{"formula": "La3Au2Zn2Ge4", "sg": "Immm, no. 71", "xc": "r2SCAN", "mean Bader basin volume (La) [Å³]": 22.6, "mean Bader basin volume (Au) [Å³]": 26.7, "mean Bader basin volume (Zn) [Å³]": 16.0, "mean Bader basin volume (Ge) [Å³]": 22.3}
{"formula": "Zr2AuGa", "sg": "P4/mmm", "xc": "r2SCAN", "net spin moment (with spin-orbit coupling) [μB per formula unit]": 0.00}
{"formula": "Li2UBr6(110)", "sg": "C2/m, no. 12", "case": "thickness t = 11.3 Å", "xc": "PBEsol", "surface electron affinity [eV]": 4.92}
{"formula": "RhGe4", "sg": "P3121, no. 152", "xc": "HISS", "density of states within about 0.4 eV of the Fermi level [states/eV per atom]": 0.178}
{"formula": "NbRu7", "sg": "Fm-3m, no. 225", "xc": "LDA", "remark": "doubtful", "density of states within about 0.2 eV of the Fermi level [states/eV per atom]": 0.951}
{"formula": "Cs2TlScS4", "sg": "Fddd, no. 70", "xc": "r2SCAN+rVV10", "energy above hull [meV/atom]": 106, "cohesive energy [eV/atom]": 3.87, "density [g/cm³]": 3.96, "formation energy with spin-orbit coupling [eV/atom]": -1.320}
{"formula": "RhPt2Ge4", "sg": "C2/m, no. 12", "xc": "r2SCAN", "mean Bader basin volume (Rh) [Å³]": 17.2, "mean Bader basin volume (Pt) [Å³]": 19.9, "mean Bader basin volume (Ge) [Å³]": 15.2}
{"formula": "TlCu2S2(101)", "sg": "I4/mmm, no. 139", "case": "outermost layer half a layer of Tl, subsurface Cu", "xc": "r2SCAN", "tensile surface stress averaged over directions [N/m]": -0.1}